Calculated properties

[PBEsol, with HSE06's band energies] Mg2HgTe3 (Cc): acoustic-phonon resistivity share ρ_ac/ρ for electrons (nearest 5%) = 0.00 %, electron momentum relaxation time = 44 fs, best-axis electron mobility from a full-matrix-element calculation = 480 cm2/V·s, thermopower magnitude at an electron density of 10¹⁸ cm⁻³ from the same model = 250 μV K⁻¹, DOS effective mass m*_d of electrons with HSE06 band energies = 0.16 m_e, electron mobility weighted by the density-of-states effective mass to the power 3/2 = 29 cm2/V·s